| crystal | space group | system | theory | remark | magnetic moment [μB per atom] |
|---|---|---|---|---|---|
| P4S3Br2 | R3m | - | r2SCAN+D4 | - | 0.00 |
| AcPd3H | Pm-3m | - | DFT (r2SCAN) | - | 0.00 |
| K8Pb | I4/mmm | - | DFT (r2SCAN) | - | 0.22 |
| V2AlO4 | Fd-3m | started as Fd-3m | DFT-LDA | - | 0.00 |
| MoTaO4 | I41md | - | hybrid DFT (HSE06) | - | 0.00 |
| LaPbKSe3 | Cmcm | - | DFT (r2SCAN) | - | 0.00 |
| Al5CuNi2 | R3m | - | DFT (r2SCAN) | - | 0.00 |
| NiMnGe | P-62m | - | DFT (r2SCAN) | - | 1.18 |
| MnCu2Te2 | C2/c | - | r2SCAN+rVV10 | - | 0.00 |
| Bi2U | P4/nmm | - | DFT (r2SCAN) | - | 0.00 |
| NbBr2F2 | Immm | - | r2SCAN+rVV10 | - | 0.00 |
| WTiSrO6 | F-43m | - | DFT (r2SCAN) | - | 0.00 |
| PbSr3N | Pm-3m | - | DFT (r2SCAN) | - | 0.00 |
| RuSm3 | Pnma | - | DFT (PBE) | 4f moments left out | 0.00 |
| BiGaNi4Mg2 | P4/mmm | - | DFT (r2SCAN) | - | 0.00 |
| NaAgRe2O8 | I-4 | - | r2SCAN+rVV10 | - | 0.00 |
| Os2ScGe | Fm-3m | - | DFT (r2SCAN) | - | 0.00 |
| NiHf4P | P4/mcc | - | DFT (r2SCAN) | - | 0.00 |
| AuBa2LiO4 | P4/mmm | - | DFT (r2SCAN) | - | 0.00 |
| TlCs3ICl5 | F-43m | - | DFT (r2SCAN) | - | 0.00 |
| Hf2TeO6 | C2/c | - | r2SCAN+rVV10 | - | 0.00 |
| PdBa2O2F2 | I4/mmm | - | DFT (r2SCAN) | - | 0.02 |
| PtMg2Sr | Cmcm | - | DFT (r2SCAN) | - | 0.00 |
| BaNi2Ge2 | I4/mmm | - | r2SCAN+rVV10 | - | 0.00 |
| V3GeN | Cmcm | - | DFT (r2SCAN) | - | 0.00 |
| ZrMgN2 | I41/amd | - | DFT (r2SCAN) | - | 0.00 |
| Al2AgCo | P4/mmm | - | vdW-DF-C09 | - | 0.09 |
| IrZrSb | F-43m | - | DFT (PBE) | - | 0.00 |
| K2RbAsO4 | I-42m | - | DFT (r2SCAN) | - | 0.00 |
| RhHg3Se2F5 | Cm | - | r2SCAN+D4 | - | 0.00 |
| TaO4Cl | Pm | - | r2SCAN+rVV10 | - | 0.00 |
| NaAsF6 | Pn-3 | - | r2SCAN+rVV10 | - | 0.00 |